First-principles data

r2SCAN+rVV10 run on glassy Hf–Sr–Sc–O (22.9 at.% Hf, 13.3 at.% Sr, 1.9 at.% Sc and 61.9 at.% O) (remark: a learned potential made the glass) finished: phonon entropy at 300 K = 2.72 k_B per atom, E_ZPE = 61.1 meV per atom
r2SCAN run on Sc3Zn4Al2 (C2/m) finished: formation energy relative to the convex hull = 6 meV per atom, cohesion energy = 3.25 eV/atom, D(E_F) = 0.54 per eV per atom, unenhanced Sommerfeld coefficient γ = 11.52 mJ/(mol K²), volumetric mass density = 4.73 g/cm3
PET-MAD, harmonic, on a structure that the potential relaxed and DFT didn't run on Ni2ZrS4 (I41/a) finished: MLIP ratio of the top to the bottom of the first phonon gap (1 if gapless) = 1, zero-point energy from a machine-learned potential = 46.3 meV per atom, vibrational entropy at 298 K from a machine-learning potential = 174.3 J/(mol K)
r2SCAN run on HfBe5 (P6/mmm) finished: C_V at 50 K = 11.4 J/(mol K), C_V at 100 K = 27.0 J/(mol K), C_V at 200 K = 69.6 J/(mol K), C_V at 298 K = 100.2 J/(mol K), C_V at 600 K = 133.8 J/(mol K), C_V at 1000 K = 144.0 J/(mol K)
r2SCAN run on Fe2VAl (P4/mmm) finished: formation energy relative to the convex hull = 64 meV per atom, cohesion energy = 4.60 eV/atom, D(E_F) = 0.28 per eV per atom, unenhanced Sommerfeld coefficient γ = 2.60 mJ/(mol K²), volumetric mass density = 6.90 g/cm3
r2SCAN run on ZrNiIrIn (F-43m) finished: formation energy relative to the convex hull = 29 meV per atom, cohesion energy = 5.54 eV/atom, D(E_F) = 0.16 per eV per atom, unenhanced Sommerfeld coefficient γ = 1.52 mJ/(mol K²), volumetric mass density = 11.49 g/cm3, E_form (SOC) = -0.564 eV/atom
r2SCAN run on SrYSi3 (Cmcm) finished: formation energy relative to the convex hull = 35 meV per atom, cohesion energy = 4.57 eV/atom, D(E_F) = 0.47 per eV per atom, unenhanced Sommerfeld coefficient γ = 5.50 mJ/(mol K²), volumetric mass density = 3.92 g/cm3
r2SCAN run on La3AgSn2 (Pnma) finished: formation energy relative to the convex hull = 25 meV per atom, cohesion energy = 4.29 eV/atom, D(E_F) = 0.41 per eV per atom, unenhanced Sommerfeld coefficient γ = 5.76 mJ/(mol K²), volumetric mass density = 6.69 g/cm3, E_form (SOC) = -0.762 eV/atom
r2SCAN, harmonic, at constant volume run on Rb3Tl3Bi2 (Cmcm) finished: molar heat capacity at constant volume at 298 K (harmonic, r²SCAN) = 198.4 J/(mol K)
PBEsol+DMFT run on Co2TaSi2 (I4/mmm) (remark: doubtful: differences from other cells or methods may come from unequal k-meshes, smearings or other settings) finished: Sommerfeld parameter γ = 5.970 mJ/(mol K²)
r2SCAN, harmonic, at constant volume run on ordered TaGe0.25Si1.75 (P3212) finished: molar heat capacity at constant volume at 298 K (harmonic, r²SCAN) = 65.7 J/(mol K)
r2SCAN run on Zr5CoZn4 (P4/mmm) finished: formation energy relative to the convex hull = 10 meV per atom, cohesion energy = 4.22 eV/atom, D(E_F) = 0.48 per eV per atom, unenhanced Sommerfeld coefficient γ = 11.4 mJ/(mol K²), volumetric mass density = 7.16 g/cm3
r2SCAN run on ScCoB4 (Pbam) finished: C_V at 50 K = 3.6 J/(mol K), C_V at 100 K = 24.0 J/(mol K), C_V at 200 K = 65.4 J/(mol K), C_V at 298 K = 93.6 J/(mol K), C_V at 600 K = 130.2 J/(mol K), C_V at 1000 K = 141.6 J/(mol K)
PBEsol+DMFT run on La2Ru2GaSi (P4mm) finished: Sommerfeld parameter γ = 13.158 mJ/(mol K²)
PBEsol run on ordered K0.25Na1.75Se (P-43m) finished: average electronic part of the relative permittivity = 3.916, mean linear expansion coefficient α at 300 K = 27.01 ppm/K, Grüneisen constant γ at 300 K = 1.334, isobaric heat capacity at 300 K = 74.46 J/(mol K), entropy at 298.15 K = 115.26 J/(mol K), orientationally averaged refractive index in the long-wavelength limit = 1.979
r2SCAN run on ordered CaGe0.5Si0.5 (P21/m) finished: formation energy relative to the convex hull = 6 meV per atom, cohesion energy = 3.86 eV/atom, D(E_F) = 0.36 per eV per atom, unenhanced Sommerfeld coefficient γ = 1.70 mJ/(mol K²), volumetric mass density = 3.11 g/cm3
r2SCAN run on RbCuGaF6 (C2) finished: C_V at 50 K = 52.2 J/(mol K), C_V at 100 K = 103.5 J/(mol K), C_V at 200 K = 164.7 J/(mol K), C_V at 298 K = 191.7 J/(mol K), C_V at 600 K = 215.1 J/(mol K), C_V at 1000 K = 221.4 J/(mol K)
r2SCAN run on BaMgAlSi2 (I-4m2) finished: formation energy relative to the convex hull = 58 meV per atom, cohesion energy = 3.66 eV/atom, D(E_F) = 0.39 per eV per atom, unenhanced Sommerfeld coefficient γ = 4.60 mJ/(mol K²), volumetric mass density = 3.60 g/cm3
r2SCAN+rVV10 run on La3As2O (Pnma) finished: formation energy relative to the convex hull = 33 meV per atom, cohesion energy = 5.84 eV/atom, D(E_F) = 0.53 per eV per atom, unenhanced Sommerfeld coefficient γ = 7.44 mJ/(mol K²), volumetric mass density = 6.24 g/cm3
r2SCAN+rVV10 run on Sr2SnGeN (P21/m) finished: formation energy relative to the convex hull = 55 meV per atom, cohesion energy = 3.99 eV/atom, D(E_F) = 0.24 per eV per atom, unenhanced Sommerfeld coefficient γ = 2.80 mJ/(mol K²), volumetric mass density = 5.04 g/cm3, E_form (SOC) = -0.749 eV/atom
PBEsol+DMFT run on MoRh6Sn (P4/mmm), -2% biaxial strain in the (001) plane finished: Sommerfeld parameter γ = 11.952 mJ/(mol K²)
r2SCAN run on ThInH (Cmcm) finished: formation energy relative to the convex hull = 0.0 meV per atom, cohesion energy = 4.11 eV/atom, D(E_F) = 0.30 per eV per atom, unenhanced Sommerfeld coefficient γ = 2.10 mJ/(mol K²), volumetric mass density = 9.66 g/cm3, E_form (SOC) = -0.559 eV/atom
r2SCAN run on LaIr2B2N (I4/mmm) finished: formation energy relative to the convex hull = 0.0 meV per atom, cohesion energy = 6.95 eV/atom, D(E_F) = 0.16 per eV per atom, unenhanced Sommerfeld coefficient γ = 2.34 mJ/(mol K²), volumetric mass density = 12.09 g/cm3, E_form (SOC) = -1.042 eV/atom
r2SCAN run on Sc2Ni3Sn2 (R3m) finished: formation energy relative to the convex hull = 1 meV per atom, cohesion energy = 4.68 eV/atom, D(E_F) = 0.60 per eV per atom, unenhanced Sommerfeld coefficient γ = 9.87 mJ/(mol K²), volumetric mass density = 7.14 g/cm3, E_form (SOC) = -0.605 eV/atom
r2SCAN run on CrRhIr (I4mm) finished: formation energy relative to the convex hull = 57 meV per atom, cohesion energy = 5.50 eV/atom, D(E_F) = 0.85 per eV per atom, unenhanced Sommerfeld coefficient γ = 6.00 mJ/(mol K²), volumetric mass density = 14.08 g/cm3, E_form (SOC) = -0.155 eV/atom
r2SCAN run on LiGdPt4 (F-43m) finished: formation energy relative to the convex hull = 0.0 meV per atom, cohesion energy = 5.65 eV/atom, D(E_F) = 0.75 per eV per atom, unenhanced Sommerfeld coefficient γ = 10.62 mJ/(mol K²), volumetric mass density = 14.7 g/cm3, E_form (SOC) = -0.910 eV/atom
r2SCAN run on TaVGeC (P63mc) finished: formation energy relative to the convex hull = 22 meV per atom, cohesion energy = 6.55 eV/atom, D(E_F) = 0.38 per eV per atom, unenhanced Sommerfeld coefficient γ = 3.60 mJ/(mol K²), volumetric mass density = 10.12 g/cm3, E_form (SOC) = -0.522 eV/atom
PBEsol run on TiRuRhAl (F-43m) finished: lowest Γ-point phonon frequency excluding acoustic modes (imaginary reported as negative) = 236.7 cm⁻¹, mean linear expansion coefficient α at 300 K = 6.959 ppm/K, Grüneisen constant γ at 300 K = 1.754, isobaric heat capacity at 300 K = 90.28 J/(mol K), entropy at 298.15 K = 98.24 J/(mol K)
r2SCAN run on Nb4GeC2Sb (P-6m2) finished: formation energy relative to the convex hull = 63 meV per atom, cohesion energy = 6.45 eV/atom, D(E_F) = 0.56 per eV per atom, unenhanced Sommerfeld coefficient γ = 10.56 mJ/(mol K²), volumetric mass density = 8.09 g/cm3, E_form (SOC) = -0.529 eV/atom
r2SCAN run on Nb4Cr3Ru (Pmmm) finished: formation energy relative to the convex hull = 126 meV per atom, cohesion energy = 5.31 eV/atom, D(E_F) = 0.56 per eV per atom, unenhanced Sommerfeld coefficient γ = 10.56 mJ/(mol K²), volumetric mass density = 8.65 g/cm3
r2SCAN+rVV10 run on glassy Sn–In–Si–O (27.2 at.% Sn, 4.1 at.% In, 2.7 at.% Si and 66 at.% O) (remark: a learned potential made the glass) finished: phonon entropy at 300 K = 2.33 k_B per atom, E_ZPE = 71.0 meV per atom
PBEsol+DMFT run on Ta3V3In2 (I4mm) finished: Sommerfeld parameter γ = 15.496 mJ/(mol K²)